tetragonal La4As3 in No. 139; DFT-r2SCAN; logarithmically averaged phonon energy ħω_log: 9.6 meV; λL (clean limit, r2SCAN): 95 nm; clean-limit coherence length (r2SCAN): 510 nm; spread of SC gap Δ(k) over the FS, r2SCAN: 196 %; r2SCAN product λ⟨ω²⟩ of EPC constant and mean square phonon frequency: 59 meV²
hexagonal TiCrAs in No. 189; DFT-PBEsol; logarithmically averaged phonon energy ħω_log: 22.3 meV; twice the first moment of the Eliashberg function α²F(ω): 191 meV²
tetragonal PrMo2Si2C in No. 123; DFT-PBEsol; logarithmically averaged phonon energy ħω_log: 24.8 meV; λL (clean limit): 65 nm; ξ_clean: 73 nm; relative spread of the superconducting gap Δk across the Fermi surface: 95 %; twice the first moment of the Eliashberg function α²F(ω): 763 meV²